DFT results

## V2Sn (I4/mmm)
PBEsol+DMFT results
electronic specific heat coefficient: 6.987 mJ/(mol K²)

## FePd2Se2 (Ibam), -1.6% uniaxial strain along [010]
PBEsol+DMFT results
electronic specific heat coefficient: 8.405 mJ/(mol K²)

## amorphous Co59Zr20Fe15B6
r2SCAN results
remark: a learned potential made the glass
vibrational entropy at 300 K: 3.68 k_B per atom
ZPE: 36.6 meV atom⁻¹

## Cs3Ag2HgF9 (P-3m1)
r2SCAN results
convex hull distance ΔE_hull: 14 meV atom⁻¹
crystal binding energy relative to isolated atoms: 3.19 eV per atom
density of states at the Fermi energy: 0.08 per eV per atom
bare electronic specific heat coefficient γ: 2.9 mJ/(mol K²)
mass density: 6.08 g/cm^3
formation energy per atom including spin-orbit coupling: -2.110 eV per atom

## Ni7Li5 (Pmm2)
PBEsol+DMFT results
electronic specific heat coefficient: 66.56 mJ/(mol K²)

## MgNi3 (R-3m)
r2SCAN results
convex hull distance ΔE_hull: 43 meV atom⁻¹
crystal binding energy relative to isolated atoms: 4.00 eV per atom
density of states at the Fermi energy: 0.76 per eV per atom
bare electronic specific heat coefficient γ: 7.16 mJ/(mol K²)
mass density: 6.62 g/cm^3

## SrRh2B2 (Fddd)
r2SCAN results
convex hull distance ΔE_hull: 0.0 meV atom⁻¹
crystal binding energy relative to isolated atoms: 5.66 eV per atom
density of states at the Fermi energy: 0.18 per eV per atom
bare electronic specific heat coefficient γ: 2.10 mJ/(mol K²)
mass density: 6.94 g/cm^3

## Y4AuC2 (Cmcm)
r2SCAN results
convex hull distance ΔE_hull: 62 meV atom⁻¹
crystal binding energy relative to isolated atoms: 5.54 eV per atom
density of states at the Fermi energy: 0.47 per eV per atom
bare electronic specific heat coefficient γ: 7.70 mJ/(mol K²)
mass density: 6.55 g/cm^3
formation energy per atom including spin-orbit coupling: -0.538 eV per atom

## Fe8Sn (I4/mmm)
r2SCAN results
convex hull distance ΔE_hull: 125 meV atom⁻¹
crystal binding energy relative to isolated atoms: 4.38 eV per atom
density of states at the Fermi energy: 0.69 per eV per atom
bare electronic specific heat coefficient γ: 14.58 mJ/(mol K²)
mass density: 8.07 g/cm^3
formation energy per atom including spin-orbit coupling: 0.125 eV per atom

## CuInGa4Te8 (P-42m)
r²SCAN+rVV10 results
50 K vibrational entropy: 105 J/(mol K)
100 K vibrational entropy: 252 J/(mol K)
200 K vibrational entropy: 458 J/(mol K)
298 K vibrational entropy: 591 J/(mol K)
600 K vibrational entropy: 830 J/(mol K)
1000 K vibrational entropy: 1007 J/(mol K)

## β-Ga2O3 (C2/m)
r²SCAN, harmonic results
ratio of upper to lower edge energy of the lowest-energy phonon gap with the r2SCAN meta-GGA (taken as 1 if gapless): 1
ZPVE (r²SCAN): 73.2 meV atom⁻¹
r2SCAN vibrational entropy at 298 K: 85.0 J/(mol K)
measured: standard entropy 84.68 J/(mol K) (298 K)

## La3Ni4Si4 (Immm)
ab initio molecular dynamics (r²SCAN, at a learned potential's melting point) results
enthalpy of fusion from ab initio molecular dynamics: 285 kJ/mol
relative volume change upon fusion: 5.9 %
AIMD crystal volume at the calculated melting temperature: 19.56 Å^3/atom
density ρ in the molten state at the predicted melting temperature (ab initio MD): 5.57 g/cm^3
average atomic diffusion coefficient in the melt at the calculated melting point (AIMD): 2.2 10⁻⁵ cm²/s
N(EF) of the liquid at the calculated Tm (AIMD): 0.61 per eV and atom